Calculated properties

We ran r2SCAN+rVV10 on Ag5Br4F (space group R3m) and found that its n-type DOS effective mass is 0.29 m_0, its effective conduction band density of states (300 K) is 3.9e+18 per cm³, its splitting between the lowest and second-lowest conduction bands is 1.34 eV, its hole mass is 1.9 m_0, its hole DOS effective mass is 3.3 m_0 and its effective valence band density of states (300 K) is 1.5e+20 per cm³.

We ran r2SCAN on Ca2Zr7O16 (space group R-3) and found that its n-type DOS effective mass is 9.9 m_0, its effective conduction band density of states (300 K) is 7.8e+20 per cm³, its splitting between the lowest and second-lowest conduction bands is 0.10 eV, its hole mass is 3.9 m_0, its hole DOS effective mass is 4.4 m_0 and its effective valence band density of states (300 K) is 2.3e+20 per cm³.

When BaCuCmTe3 (space group Cmcm) is calculated with r2SCAN+rVV10, the n-type DOS effective mass is 0.65 m_0, the effective conduction band density of states (300 K) is 1.3e+19 per cm³, the E(next same-spin CB) − E(lowest CB) is 0.50 eV, the hole mass is 0.53 m_0, the hole DOS effective mass is 0.65 m_0 and the effective valence band density of states (300 K) is 1.3e+19 per cm³.

When yttrium orthovanadate (space group P4/nbm) is calculated with r2SCAN, the n-type DOS effective mass is 1.5 m_0, the effective conduction band density of states (300 K) is 4.5e+19 per cm³, the splitting between the lowest and second-lowest conduction bands is 0.19 eV, the hole mass is 3.9 m_0, the hole DOS effective mass is 11 m_0 and the effective valence band density of states (300 K) is 8.8e+20 per cm³.

We ran r2SCAN+rVV10 on KTlCuBr4 (space group P21/m) and found that its n-type DOS effective mass is 4.3 m_0, its effective conduction band density of states (300 K) is 2.3e+20 per cm³, its E(next same-spin CB) − E(lowest CB) is 0.00 eV, its hole mass is 3.4 m_0, its hole DOS effective mass is 4.3 m_0 and its effective valence band density of states (300 K) is 2.3e+20 per cm³.

We ran r2SCAN+rVV10 on C10H6N2O4S2 (space group P21/c) and found that its n-type DOS effective mass is 11 m_0, its effective conduction band density of states (300 K) is 8.6e+20 per cm³, its splitting between the lowest and second-lowest conduction bands is 0.00 eV, its hole mass is 11 m_0, its hole DOS effective mass is 17 m_0 and its effective valence band density of states (300 K) is 1.7e+21 per cm³.

When Ba2TaWO6 (space group Fm-3m) is calculated with r2SCAN+U, the n-type DOS effective mass is 1.4 m_0, the effective conduction band density of states (300 K) is 4.4e+19 per cm³, the E(next same-spin CB) − E(lowest CB) is 0.84 eV, the hole mass is 1.5 m_0, the hole DOS effective mass is 3.0 m_0 and the effective valence band density of states (300 K) is 1.3e+20 per cm³.

We ran r2SCAN on Ba6ZrO8 (space group Fm-3m) and found that its n-type DOS effective mass is 0.70 m_0, its effective conduction band density of states (300 K) is 1.5e+19 per cm³, its splitting between the lowest and second-lowest conduction bands is 0.10 eV, its hole mass is 1.6 m_0, its hole DOS effective mass is 4.8 m_0 and its effective valence band density of states (300 K) is 2.6e+20 per cm³.

When Zn2(OH)3Cl (space group Pnma) is calculated with r2SCAN, the n-type DOS effective mass is 0.37 m_0, the effective conduction band density of states (300 K) is 5.5e+18 per cm³, the splitting between the lowest and second-lowest conduction bands is 2.08 eV, the hole mass is 2.9 m_0, the hole DOS effective mass is 3.0 m_0 and the effective valence band density of states (300 K) is 1.3e+20 per cm³.

We ran r2SCAN on Ho2CF2 (space group P-3m1) and found that its n-type DOS effective mass is 1.3 m_0, its effective conduction band density of states (300 K) is 3.9e+19 per cm³, its splitting between the lowest and second-lowest conduction bands is 3.10 eV, its hole mass is 2.3 m_0, its hole DOS effective mass is 8.0 m_0 and its effective valence band density of states (300 K) is 5.6e+20 per cm³.

When Ba2B4Se13 (space group P21/c) is calculated with r2SCAN, the n-type DOS effective mass is 1.3 m_0, the effective conduction band density of states (300 K) is 3.6e+19 per cm³, the splitting between the lowest and second-lowest conduction bands is 0.06 eV, the hole mass is 3.0 m_0, the hole DOS effective mass is 3.4 m_0 and the effective valence band density of states (300 K) is 1.6e+20 per cm³.

When NaCr5Se8 (space group C2/m) is calculated with r2SCAN, the n-type DOS effective mass is 2.6 m_0, the effective conduction band density of states (300 K) is 1.1e+20 per cm³, the E(next same-spin CB) − E(lowest CB) is 0.00 eV, the energy of the opposite-spin conduction band minimum above the CBM is 0.57 eV, the hole mass is 1.0 m_0 and the hole DOS effective mass is 1.9 m_0.

We ran r2SCAN on neodymium oxytelluride (space group I4/mmm) and found that its n-type DOS effective mass is 7.0 m_0, its effective conduction band density of states (300 K) is 4.6e+20 per cm³, its splitting between the lowest and second-lowest conduction bands is 1.17 eV, its hole mass is 0.52 m_0, its hole DOS effective mass is 2.7 m_0 and its effective valence band density of states (300 K) is 1.1e+20 per cm³.

We ran r2SCAN+U on Ca2MnPuO6 (space group R-3) and found that its n-type DOS effective mass is 4.7 m_0, its effective conduction band density of states (300 K) is 2.6e+20 per cm³, its E(next same-spin CB) − E(lowest CB) is 0.00 eV, its energy of the opposite-spin conduction band minimum above the CBM is 1.13 eV, its hole mass is 1.3 m_0 and its hole DOS effective mass is 3.6 m_0.

When Rb7H5S (space group Cmcm) is calculated with r2SCAN+rVV10, the n-type DOS effective mass is 2.7 m_0, the effective conduction band density of states (300 K) is 1.1e+20 per cm³, the splitting between the lowest and second-lowest conduction bands is 0.00 eV, the hole mass is 3.3 m_0, the hole DOS effective mass is 7.3 m_0 and the effective valence band density of states (300 K) is 4.9e+20 per cm³.

We ran r2SCAN on ATO-type aluminum phosphate and found that its n-type DOS effective mass is 0.61 m_0, its effective conduction band density of states (300 K) is 1.2e+19 per cm³, its splitting between the lowest and second-lowest conduction bands is 1.23 eV, its hole mass is 18 m_0, its hole DOS effective mass is 14 m_0 and its effective valence band density of states (300 K) is 1.3e+21 per cm³.

We ran r2SCAN+rVV10 on Cu2IBr3 (space group Pm) and found that its n-type DOS effective mass is 8.3 m_0, its effective conduction band density of states (300 K) is 6e+20 per cm³, its E(next same-spin CB) − E(lowest CB) is 0.01 eV, its hole mass is 1.3 m_0, its hole DOS effective mass is 4.0 m_0 and its effective valence band density of states (300 K) is 2e+20 per cm³.

When LiAlSnO4 (space group Imma) is calculated with r2SCAN, the n-type DOS effective mass is 0.38 m_0, the effective conduction band density of states (300 K) is 5.8e+18 per cm³, the splitting between the lowest and second-lowest conduction bands is 2.46 eV, the hole mass is 2.4 m_0, the hole DOS effective mass is 2.7 m_0 and the effective valence band density of states (300 K) is 1.1e+20 per cm³.

We ran r2SCAN+rVV10 on Tl4Ce3S8 (space group R-3m) and found that its n-type DOS effective mass is 36 m_0, its effective conduction band density of states (300 K) is 5.4e+21 per cm³, its splitting between the lowest and second-lowest conduction bands is 0.00 eV, its hole mass is 1.4 m_0, its hole DOS effective mass is 4.3 m_0 and its effective valence band density of states (300 K) is 2.2e+20 per cm³.

When GaSnO2F (space group P4mm) is calculated with r2SCAN, the n-type DOS effective mass is 0.67 m_0, the effective conduction band density of states (300 K) is 1.4e+19 per cm³, the splitting between the lowest and second-lowest conduction bands is 1.15 eV, the hole mass is 1.7 m_0, the hole DOS effective mass is 4.2 m_0 and the effective valence band density of states (300 K) is 2.1e+20 per cm³.

We ran r2SCAN on K2CaCd2O4 (space group C2/m) and found that its n-type DOS effective mass is 0.55 m_0, its effective conduction band density of states (300 K) is 1e+19 per cm³, its splitting between the lowest and second-lowest conduction bands is 2.39 eV, its hole mass is 4.0 m_0, its hole DOS effective mass is 5.7 m_0 and its effective valence band density of states (300 K) is 3.4e+20 per cm³.

We ran r2SCAN+rVV10 on HgMnAl4Se8 (space group P-4) and found that its n-type DOS effective mass is 0.24 m_0, its effective conduction band density of states (300 K) is 3e+18 per cm³, its E(next same-spin CB) − E(lowest CB) is 0.69 eV, its hole mass is 2.6 m_0, its hole DOS effective mass is 3.0 m_0 and its effective valence band density of states (300 K) is 1.3e+20 per cm³.

When Tl2Ce2MnSe6 (space group C2/m) is calculated with r2SCAN+rVV10, the n-type DOS effective mass is 20 m_0, the effective conduction band density of states (300 K) is 2.3e+21 per cm³, the E(next same-spin CB) − E(lowest CB) is 0.00 eV, the energy of the opposite-spin conduction band minimum above the CBM is 0.12 eV, the hole mass is 3.0 m_0 and the hole DOS effective mass is 4.5 m_0.

When B-type aluminum metaphosphate is calculated with r2SCAN, the n-type DOS effective mass is 0.57 m_0, the effective conduction band density of states (300 K) is 1.1e+19 per cm³, the splitting between the lowest and second-lowest conduction bands is 0.49 eV, the hole mass is 10 m_0, the hole DOS effective mass is 10 m_0 and the effective valence band density of states (300 K) is 8.3e+20 per cm³.

We ran r2SCAN on CuMg2TeO6 (space group P1) and found that its n-type DOS effective mass is 13 m_0, its effective conduction band density of states (300 K) is 1.2e+21 per cm³, its E(next same-spin CB) − E(lowest CB) is 1.45 eV, its hole mass is 13 m_0, its hole DOS effective mass is 9.8 m_0 and its effective valence band density of states (300 K) is 7.7e+20 per cm³.

We ran r2SCAN+rVV10 on KSnBrF2 (space group P21/m) and found that its n-type DOS effective mass is 0.97 m_0, its effective conduction band density of states (300 K) is 2.4e+19 per cm³, its splitting between the lowest and second-lowest conduction bands is 0.48 eV, its hole mass is 2.5 m_0, its hole DOS effective mass is 4.9 m_0 and its effective valence band density of states (300 K) is 2.7e+20 per cm³.

We ran r2SCAN+rVV10 on BaMg2Cl6 (space group P-31m) and found that its n-type DOS effective mass is 0.45 m_0, its effective conduction band density of states (300 K) is 7.6e+18 per cm³, its splitting between the lowest and second-lowest conduction bands is 0.73 eV, its hole mass is 5.3 m_0, its hole DOS effective mass is 14 m_0 and its effective valence band density of states (300 K) is 1.3e+21 per cm³.

When Rb2PbIn2O6 (space group C2/m) is calculated with r2SCAN, the n-type DOS effective mass is 0.39 m_0, the effective conduction band density of states (300 K) is 6e+18 per cm³, the splitting between the lowest and second-lowest conduction bands is 3.23 eV, the hole mass is 4.6 m_0, the hole DOS effective mass is 11 m_0 and the effective valence band density of states (300 K) is 9.7e+20 per cm³.

We ran r2SCAN on Np2ClF5 (space group Immm) and found that its n-type DOS effective mass is 17 m_0, its effective conduction band density of states (300 K) is 1.8e+21 per cm³, its E(next same-spin CB) − E(lowest CB) is 0.00 eV, its hole DOS effective mass is 31 m_0, its effective valence band density of states (300 K) is 4.4e+21 per cm³ and its energy separation to the next valence band of the same spin is 0.00 eV.

We ran r2SCAN on PbGe2O6 (space group P-31m) and found that its n-type DOS effective mass is 0.15 m_0, its effective conduction band density of states (300 K) is 1.4e+18 per cm³, its hole mass is 3.9 m_0, its hole DOS effective mass is 14 m_0, its effective valence band density of states (300 K) is 1.3e+21 per cm³ and its splitting of the top two valence bands is 0.00 eV.

We ran r2SCAN+U+rVV10 on MnSbO4 (space group Cmmm) and found that its n-type DOS effective mass is 14 m_0, its effective conduction band density of states (300 K) is 1.3e+21 per cm³, its E(next same-spin CB) − E(lowest CB) is 1.27 eV, its hole mass is 3.7 m_0, its hole DOS effective mass is 7.4 m_0 and its effective valence band density of states (300 K) is 5e+20 per cm³.

When Rb2SiTe2Se (space group C2/m) is calculated with r2SCAN+rVV10, the n-type DOS effective mass is 0.92 m_0, the effective conduction band density of states (300 K) is 2.2e+19 per cm³, the splitting between the lowest and second-lowest conduction bands is 0.78 eV, the hole mass is 1.8 m_0, the hole DOS effective mass is 2.3 m_0 and the effective valence band density of states (300 K) is 8.6e+19 per cm³.